[r²SCAN] YMg₅Ag (space group #63): energy above hull = 1 meV/atom, cohesive energy = 2.36 eV/atom, states at Fermi level = 0.40 per eV per atom, unenhanced Sommerfeld coefficient = 6.58 mJ/(mol K²), density = 3.31 g/cm³
[r²SCAN] CrNi₂Pt₃ (space group #65): energy above hull = 24 meV/atom, cohesive energy = 5.21 eV/atom, states at Fermi level = 0.96 per eV per atom, unenhanced Sommerfeld coefficient = 13.62 mJ/(mol K²), density = 15.49 g/cm³, formation energy with spin-orbit coupling = -0.225 eV/atom